Task: estimate the DFT-r2SCAN result for the (20-21) surface of Ga1 Mg1 Tm1 [P-62m].
Answer: surface energy 1.30 J/m2

Q: What does DFT-PBEsol give for RuIr3O8 [Immm]?
A: The formation energy is -0.95 eV/atom.

Task: estimate the DFT-r2SCAN result for Mg2Te2O7 [Cm] (at 300 K).
Answer: frequency below which heat is carried (50%) 56 cm-1 and frequency below which heat is carried (90%) 267 cm-1

Task: estimate the PET-OMat-S (machine-learned potential) result for Ni3PtAl4 [Pmmm].
Answer: lowest optical phonon at the zone centre (negative if imaginary) 53.70 cm⁻¹

Task: estimate the PBEsol+DMFT result for In1 Mn2 Rh3 [P4/mmm].
Answer: largest lasting moment of a d shell in the paramagnet 3.823 μB and largest instantaneous moment of a d shell 3.950 μB

Task: estimate the DFT-r2SCAN result for In1 S2 Sc1 [R-3m].
Answer: hole mass (in the ab plane) 0.71 m_e and hole mass (along c) 0.15 m_e

Task: estimate the DFT-r2SCAN result for Sc2 Si4 W3 [P21/c].
Answer: nearest neighbours (Si–Si) 2.43 Å, nearest neighbours (W–Si) 2.50 Å and nearest neighbours (Sc–Si) 2.69 Å

Q: What does DFT-r2SCAN give for Bi3Ga5O12 [Ia-3d]?
A: The volume is 12.3 Å³/atom.

Task: estimate the DFT-HSE06 result for a native terbium interstitial (Tb_i) in Cl2 Si1 Tb2 [P-3m1] (remark: 4f levels left out).
Answer: transition level above valence band (+3/+2) 0.07 eV and transition level below conduction band (+3/+2) 0.12 eV

Q: What does DFT-HSE06 give for a carbon-on-silicon antisite (C_Si) in beta-carborundum?
A: The net spin moment (charge 0) is 0 μB.

Task: estimate the r2SCAN+SOC result for mobile holes (h⁺) in cubic double perovskite Ba2BiTaO6.
Answer: Seebeck coefficient at 300 K (doping 1e+18 per cm³) 481 μV/K, Seebeck coefficient at 300 K (doping 1e+19 per cm³) 286 μV/K, Seebeck coefficient at 300 K (doping 1e+20 per cm³) 116 μV/K and Seebeck coefficient at 300 K (doping 1e+21 per cm³) 37 μV/K

Task: estimate the DFT-r2SCAN result for Al1 Pt12 Sc3 [P4/mmm].
Answer: mean Bader charge (Sc) 1.72 e, mean Bader charge (Pt) -0.61 e and mean Bader charge (Al) 2.13 e

Q: What does DFT-HSE06 give for Al1 Fe3 In1 Si3 [P-1] ((001)-plane biaxial strain: +2%, cell clamped out of plane)?
A: The calculated smallest direct gap is 1.109 eV and the mean in-plane stress, positive in tension is 7.854 GPa.

Q: What does DFT-PBEsol give for Al1 Cu4 Mo1 [Cmmm]?
A: The bulk modulus is 173 GPa.

Task: estimate the DFT-r2SCAN result for Mo3 Ti5 [Pmm2].
Answer: elastic constant (C44) 18.4 GPa, elastic constant (C55) 3.3 GPa and elastic constant (C66) 26.9 GPa

Q: What does DFT-r2SCAN give for Cu0.56Y0.21Si0.15Al0.08 glass (remark: a learned potential made the glass; not converged)?
A: The thermopower at 300 K is 2.1 μV/K.